First-principles data

According to r2SCAN+U+rVV10 shifted to the HSE06 gap, monoclinic FeClF6 (No. 4) has a refractive index at 589 nm (at 29° from a) of 1.53, a refractive index at 589 nm (along b) of 1.71 and a refractive index at 589 nm (at 45° from c) of 1.73.

At the r2SCAN+rVV10 shifted to the HSE06 gap level, monoclinic CsRb2Ge2Br7 (No. 12) shows a refractive index at 589 nm (perpendicular to the ab plane) of 2.27, a refractive index at 589 nm (along a) of 2.52 and a refractive index at 589 nm (along b) of 2.54.